{"compound": "cubic Ge3P4", "space_group": "P-43m", "system": "300 K", "method": "DFT (r2SCAN)", "cubic anharmonic force as a percentage of the harmonic force at classical thermal displacements": 16, "four-phonon percentage of the total scattering rate of heat-carrying phonons": 7, "percentage of κ_lat carried by phonon coherences": 0.00}